First-principles data

C₂₀H₂₄CuN₁₈O₈ [No. 2] by r²SCAN+rVV10 => stiffness coefficient c11 25.5 GPa, stiffness coefficient c12 17.1 GPa, stiffness coefficient c13 15.2 GPa, stiffness coefficient c22 31.8 GPa, stiffness coefficient c23 14.1 GPa, stiffness coefficient c33 29.0 GPa
CoPb₂ [No. 140] by DFT (r2SCAN) => ρ_calc 12.69 g cm⁻³, mean NN distance 2.836 angstrom, lattice parameter a 6.613 angstrom, cell length c 5.665 angstrom, Pb–neighbour distance averaged over the 15 closest atoms 3.284 angstrom
Ti₂N₂O [No. 36] by MACE-MPA-0 (machine-learned potential) => elastic-constant Debye temperature TD 398.3 K
P63/mmc Be(0001) on P42/mnm MgF2(100) by r²SCAN+rVV10 (remark: this method failed a lab check: work of separation) => work per unit area to separate the interface into two free surfaces 0.193 J/m^2